Task: estimate the r²SCAN result for AlRuO4 (P2_1/c).
Answer: volume of the unit cell 117.5 Å³ and number of atoms in the cell 12